DFT results

| compound | symmetry | theory | result |
|---|---|---|---|
| hafnium germanate | R$\bar{3}$m | DFT (r2SCAN) | cell volume (hexagonal axes, Z = 3) 177.4 Å³; volume per atom 9.856 Å³ |
| tungsten platinum carbide W$_{4}$PtC$_{3}$ | P$\bar{6}$m2 | DFT (r2SCAN) | cell volume (Z = 1) 93.84 Å³ |
| ScInSn | F-43m | DFT-PBEsol | cell volume (12 atoms) 314.8 Å³ |
| Cr2GeC MAX phase | P63/mmc | SCAN | cell volume (Z = 2) 94.64 Å³ |
| cadmium zinc sulfide Cd$_{2}$ZnS$_{3}$ | Cc | DFT-PBEsol | cell volume 546.5 Å³; number of atoms in the cell 24 |
| beta-brass (CuZn) | - | DFT (r2SCAN) | cell volume (2 atoms) 24.87 Å³ |
| Li$_{2}$MnPoO$_{6}$ | Pnn2 | DFT (r2SCAN) | cell volume 211.2 Å³; number of formula units Z 2; volume per atom 10.56 Å³ |
| alpha-lithium iridate | - | PBE0 | cell volume (Z = 4) 218.6 Å³ |